La2Rh3AgAs4 (space group #115) by DFT-r2SCAN => elastic constant (C11) 184 GPa, elastic constant (C12) 88.1 GPa, elastic constant (C13) 101 GPa, elastic constant (C33) 184 GPa, elastic constant (C44) 55.3 GPa, elastic constant (C66) 35.9 GPa
TaVCSe2 (space group #156) by r2SCAN+rVV10 => elastic constant (C11) 252 GPa, elastic constant (C12) 46.6 GPa, elastic constant (C13) 17.7 GPa, elastic constant (C33) 67.4 GPa, elastic constant (C44) 19.5 GPa
BaOsO3 (space group #221) by DFT-r2SCAN => elastic constant (C11) 368 GPa, elastic constant (C12) 110 GPa, elastic constant (C44) 83.7 GPa
Zn3Fe4Mo6O24 (space group #2) by r2SCAN+U => elastic constant (C11) 145 GPa, elastic constant (C12) 61.7 GPa, elastic constant (C13) 54.0 GPa, elastic constant (C22) 96.9 GPa, elastic constant (C23) 25.2 GPa, elastic constant (C33) 66.7 GPa
Mg3Ag4In2 (space group #164) by DFT-r2SCAN => elastic constant (C11) 132 GPa, elastic constant (C12) 50.2 GPa, elastic constant (C13) 36.5 GPa, elastic constant (C33) 145 GPa, elastic constant (C44) 24.5 GPa, elastic constant (C14) -24.1 GPa
Sr3RhN3 (space group #176) by DFT-r2SCAN => elastic constant (C11) 115 GPa, elastic constant (C12) 44.5 GPa, elastic constant (C13) 43.7 GPa, elastic constant (C33) 152 GPa, elastic constant (C44) 37.3 GPa
Sc8IrPd2 (space group C2/m) by DFT-r2SCAN => elastic constant (C46) 5.2 GPa
AlVO3 (space group #2) by r2SCAN+U => elastic constant (C24) -3.1 GPa, elastic constant (C25) 16.3 GPa, elastic constant (C26) -7.7 GPa, elastic constant (C34) -2.9 GPa, elastic constant (C35) -2.6 GPa, elastic constant (C36) -2.4 GPa
Ti6InSb2 (space group #189) by DFT-r2SCAN => elastic constant (C11) 183 GPa, elastic constant (C12) 104 GPa, elastic constant (C13) 89.5 GPa, elastic constant (C33) 138 GPa, elastic constant (C44) 56.3 GPa
Sr2PdPt3Zn4 (space group #115) by DFT-r2SCAN => elastic constant (C11) 133 GPa, elastic constant (C12) 57.2 GPa, elastic constant (C13) 91.1 GPa, elastic constant (C33) 136 GPa, elastic constant (C44) 33.2 GPa, elastic constant (C66) 25.2 GPa
ScCuSn (space group #216) by DFT-r2SCAN => elastic constant (C11) 171 GPa, elastic constant (C12) 55.3 GPa, elastic constant (C44) 63.4 GPa
Rh5Ir2Pt (space group #139) by DFT-r2SCAN => elastic constant (C11) 485 GPa, elastic constant (C12) 216 GPa, elastic constant (C13) 211 GPa, elastic constant (C33) 472 GPa, elastic constant (C44) 194 GPa, elastic constant (C66) 213 GPa
FeP3O11 (space group C2/c) by r2SCAN+U => elastic constant (C46) -0.5 GPa
YMg3In2 (space group #12) by DFT-r2SCAN => elastic constant (C44) 29.6 GPa, elastic constant (C55) 22.0 GPa, elastic constant (C66) 37.2 GPa, elastic constant (C15) 1.3 GPa, elastic constant (C25) 2.3 GPa, elastic constant (C35) 8.6 GPa
alpha-Sr2Cu(BO3)2 by DFT-r2SCAN => elastic constant (C46) 3.6 GPa
Sm2CoMnO6 (space group P21/c) by r2SCAN+U => elastic constant (C44) 108 GPa, elastic constant (C55) 85.1 GPa, elastic constant (C66) 81.1 GPa, elastic constant (C15) 1.2 GPa, elastic constant (C25) -8.3 GPa, elastic constant (C35) 9.9 GPa